Calculated properties

Crystal	Symmetry	Theory	Result
orthorhombic MgW₂O₆	Pmn2₁	r2SCAN+U	b-axis hole effective mass 1.3 m_e; effective mass of holes in the c direction 2.2 m_e; effective mass of holes in the a direction 3.2 m_e
NaInGeS4	Cmcm	r2SCAN+rVV10	effective mass of holes in the c direction 1.1 m_e; effective mass of holes in the a direction 1.2 m_e; b-axis hole effective mass 12 m_e